formula	space group	case	theory	remark	result
tetragonal Sr2In12Ga	P4/nbm	-	DFT (r2SCAN)	-	modulus of the gallium nuclear quadrupole coupling e²Qq/h 5.21 MHz; maximum gallium nuclear quadrupole resonance (NQR) frequency 2.60 MHz
trigonal BaSrHg2Sb2	P-3m1	-	HSEsol	-	calculated E_g 0.00 eV
monoclinic Sc2AlSi2	C2/m	Ga_Si defect, site fraction 1/12	hybrid DFT (HSE06)	-	ΔE_sub 0.52 eV
orthorhombic La3In2	Immm	-	DFT (r2SCAN)	metallic, and in good metals electrons carry most of the heat	K/μ 2.04; longitudinal wave speed c_L 3.29 km/s; transverse acoustic velocity 1.79 km/s; average sound speed v_avg 2.00 km/s; Debye temperature θ_D 187 K; amorphous limit of the lattice thermal conductivity 0.38 W/m-K
tetragonal Ba2Ru2ZnSb4	P-4m2	-	DFT (r2SCAN)	-	ΔE_f -0.56 eV per atom
HfZrC	C2/m	-	DFT (r2SCAN)	-	intensity reflection coefficient at 450 nm 34 %; intensity reflection coefficient at 550 nm 34 %; intensity reflection coefficient at 633 nm 43 %; intensity reflection coefficient at 650 nm 42 %
orthorhombic Hf3Pb	Cmcm	-	WC	-	N(E) within ~0.2 eV of E_F 0.773 states/eV per atom
MnRhO4	P21/c	-	hybrid DFT (HSE06)	-	calculated minimum direct band gap 0.98 eV
Zr2Fe3Ga	P63/mmc	-	DFT (r2SCAN)	-	maximum magnetic moment on an individual atom 2.45 μB; spontaneous magnetization 0.00 T; unsigned degree of spin polarisation at E_F 0.00 %; lowest energy among non-FM spin configurations, referenced to FM -22 meV per magnetic atom
tetragonal HfTe	P4/nmm	-	r²SCAN+rVV10	-	ΔE_f -0.80 eV per atom
orthorhombic Ra2B5O9I	Pnn2	F_O defect, 4c site at fractional coordinates (0.06, 0.28, 0.42), growth optimized for forming this defect	r²SCAN with HSE06 band edges	-	E_form at the VBM (q = +1) -1.03 eV; E_form at the VBM (q = -1) 8.73 eV
monoclinic In2V3Cl8	C2/m	-	r²SCAN+U+rVV10	-	energy above the convex hull 44 meV per atom; density 3.21 g/cm^3
hexagonal Ti(10-10)/tetragonal LuPO4(110)	-	-	r²SCAN+rVV10 with HSE06 band edges	this method failed a lab check: a barrier's change between two metals on one substrate	electron injection barrier 2.53 eV; hole injection barrier 5.76 eV
tetragonal CaPdAuSi2	I-4m2	-	DFT (r2SCAN)	-	width of the hyperbolic frequency range 0.00 eV; average imaginary part of the interband relative permittivity (800–2500 nm) 24
Fr2ZnCdI6	P-3m1	-	PET-MAD-S 1.6 (machine-learned potential)	-	average volume per atom 41.6 Å^3/atom
tetragonal CaAgMgF6	P42nm	-	DFT (r2SCAN)	-	average volume per atom 13.7 Å^3/atom
hexagonal copper monosulfide	-	conduction electrons	r²SCAN+SOC	The undoped crystal's own electrons and holes change the coefficient by 10 μV/K or more up to 10²¹ per cm³ at 300 K, up to 10²¹ at 600 K and up to 10²¹ at 900 K, and the second set's often at heavier doping and lower temperature too. Those values, of which some even have their sign reversed, hang on the overlap, and on giving electrons and holes the same relaxation time. r2SCAN can close a real gap. HSE06 gives these bands no gap	thermoelectric power (TEP) at 600 K with doping of 1e+18 per cubic centimetre 16 μV K⁻¹; thermoelectric power (TEP) at 600 K with doping of 1e+19 per cubic centimetre 16 μV K⁻¹; thermoelectric power (TEP) at 600 K with doping of 1e+20 per cubic centimetre 16 μV K⁻¹; thermoelectric power (TEP) at 600 K with doping of 1e+21 per cubic centimetre 18 μV K⁻¹
MnNi6Be3Si2	P4/mmm	-	DFT (r2SCAN)	-	maximum magnetic moment on an individual atom 3.72 μB; spontaneous magnetization 0.00 T; unsigned degree of spin polarisation at E_F 0.00 %; lowest energy among non-FM spin configurations, referenced to FM -52 meV per magnetic atom
VRh3	Pm-3m	at 600 K	DFT (r2SCAN)	-	frequency at 50% cumulative lattice thermal conductivity 135 cm^-1; frequency at 90% cumulative lattice thermal conductivity 197 cm^-1
monoclinic ThTa2O7	C2/m	-	DFT (r2SCAN)	-	low-frequency dielectric constant 30.1
Pb2NiNpO8	Cmmm	-	r²SCAN+U	-	occupation n_6s per Pb atom 0.9; occupied Pb 6s band center relative to the valence band maximum -7.14 eV; occupation n_6p per Pb atom 0.8; occupied Pb 6p band center relative to the valence band maximum -3.58 eV; occupation n_3d per Ni atom 8.2; occupied Ni 3d band center relative to the valence band maximum -2.49 eV
trigonal KMgCrF6	P-31c	-	r²SCAN+U	-	conduction-band density-of-states effective mass 22 m₀; electron effective density of states (Nc) at 300 K 2.5e+21 cm⁻³; energy difference from the first conduction band to the next with the same spin 0.00 eV; spin splitting between the conduction band edges 0.86 eV; density-of-states mass m_d* for holes 27 m₀; N_V (300 K) 3.5e+21 cm⁻³
tetragonal La2Pt3Al4Sn	P-4m2	-	DFT (r2SCAN)	-	plasma energy 3.96 eV; rms band velocity at the Fermi level 4.73 ×10⁵ m/s; λ × ρ_0 16.2 ×10⁻¹⁶ Ω m²; minimum plasma frequency 2.09 eV; ω_p,max 4.62 eV; product of bulk resistivity and mean free path (ρ_0λ) along the optimal axis 12.2 ×10⁻¹⁶ Ω m²
orthorhombic barium hypophosphite	Ccce	p-type conduction	r²SCAN+SOC	-	largest ratio of power factor to scattering time at 300 K 8.4 ×10¹⁰ W/(m K² s); largest ratio of power factor to scattering time at 600 K 16 ×10¹⁰ W/(m K² s); largest ratio of power factor to scattering time at 900 K 20 ×10¹⁰ W/(m K² s)
orthorhombic VNiP	Pnma	-	DFT (r2SCAN)	-	magnetic moment per atom 0.00 μ_B/atom
rhombohedral RbPaBi2	R-3m	-	r²SCAN+rVV10	-	splitting of the top two valence bands 0.00 eV
ScAgSSe	Cm	-	DFT (PBEsol)	doubtful	direction-averaged optical dielectric constant 12.28; static refractive index n(0) averaged over directions 3.504
trigonal catangasite	P321	-	LAK	-	K_0 112 GPa
amorphous Zr47Hf29Si24 oxynitride with 9% N	-	-	r²SCAN+rVV10	a learned potential made the glass	density 5.971 g/cm^3; Young's modulus (Y) 125.561 GPa; average cation CN 5.768; average distance between bonded atoms 2.046 Å; formation energy E_f -3.295 eV per atom
orthorhombic CsMg2P3O10	Pbcn	-	DFT (r2SCAN)	-	K_0 55 GPa
orthorhombic Sr5Au2Ge2	Cmce	-	DFT (r2SCAN)	-	d_NN(Ge–Ge) 2.64 Å; shortest Sr–Au bond length 3.23 Å; shortest Sr–Ge bond length 3.30 Å
cubic ScRh2Ga	Fm-3m	-	DFT (r2SCAN)	metallic, and in good metals electrons carry most of the heat	K/μ 2.02; longitudinal wave speed c_L 5.79 km/s; transverse acoustic velocity 3.16 km/s; average sound speed v_avg 3.53 km/s; Debye temperature θ_D 428 K; amorphous limit of the lattice thermal conductivity 1.1 W/m-K